First-principles data

Calculations on IrCo₆Ni₅ (space group Immm) with DFT (LDA) (remark: another spin order may be lower) yield a net magnetic moment of 13.54 μB/formula unit.
Calculations on MgCoO2 (space group R-3m) with r²SCAN+U yield a net magnetic moment of 0.00 μB/formula unit.
Calculations on IrNi₂Cu₂ (space group I4/mmm) with DFT-PBE (remark: another spin order may be lower) yield a net magnetic moment of 1.10 μB/formula unit.
Calculations on Li₂Mn₉O₁₉ (space group C2/m) with PBE+U (remark: another spin order may be lower) yield a net magnetic moment of 27.0 μB/formula unit.
Calculations on Ra3AsAtI2 (space group Pmmm) with DFT-r2SCAN yield a net magnetic moment of 0.00 μB/formula unit.
Calculations on α-quartz silica with PBE0 yield a net magnetic moment of 0.00 μB/formula unit.
Calculations on Pr2Sn2O5S2 (space group I4/mmm) with DFT-HSE06 (remark: another spin order may be lower) yield a net magnetic moment of 4.00 μB/formula unit.
With DFT-r2SCAN, we obtain for Ge₄TeSe₃ (space group P3m1) a net magnetic moment of 0.00 μB/formula unit.
Calculations on Li₃TiB₄H (space group P6̄m2) with DFT-r2SCAN yield a net magnetic moment of 0.00 μB/formula unit.
Calculations on CaAgCrF₆ (space group P3̄1c) with PBE+U yield a net magnetic moment of 3.00 μB/formula unit.
Calculations on Ir₂MnTe₆ (space group C2/m) with DFT-PBEsol yield a net magnetic moment of 1.80 μB/formula unit.
With DFT-r2SCAN, we obtain for Co₂GeAs (space group P2₁/c) a net magnetic moment of 0.00 μB/formula unit.
With r²SCAN+U, we obtain for Co4InO8 (space group F-43m) (remark: the magnetic order is undecided) a net magnetic moment of 1.00 μB/formula unit.
With DFT (LDA), we obtain for CrFe₃ (space group R3̄m) (remark: another spin order may be lower) a net magnetic moment of 5.50 μB/formula unit.
Calculations on PuOs₂ (space group Fd3̄m) with SOGGA yield a net magnetic moment of 4.25 μB/formula unit.
With DFT-HSE06, we obtain for Zn₃Al₂Se₆ (space group R3) a net magnetic moment of 0.00 μB/formula unit.
With DFT-r2SCAN, we obtain for CdFeO₃ (space group Pnma) a net magnetic moment of 0.00 μB/formula unit.
With DFT-HSE06, we obtain for Zr₂CrMnCo₂ (space group Cmcm) (remark: doubtful: it relaxed to a cell whose proportions differ from the given one's by over 8%; another spin order may be lower) a net magnetic moment of 9.05 μB/formula unit.
With DFT-r2SCAN, we obtain for PdPtAu (space group P3m1) a net magnetic moment of 0.4 μB/formula unit.
With DFT-r2SCAN, we obtain for ZnIn₂SnO₆ (space group Ibca) a net magnetic moment of 0.00 μB/formula unit.
With DFT-r2SCAN, we obtain for CaRhAl (space group Pbcm) a net magnetic moment of 0.00 μB/formula unit.
With DFT-r2SCAN, we obtain for half-Heusler TaPtGa a net magnetic moment of 0.00 μB/formula unit.
With DFT-r2SCAN, we obtain for Ba₂PtTe (space group Fm3̄m) a net magnetic moment of 0.00 μB/formula unit.
With r²SCAN+rVV10, we obtain for CdAl₂SiAs₄ (space group I4̄2m) a net magnetic moment of 0.00 μB/formula unit.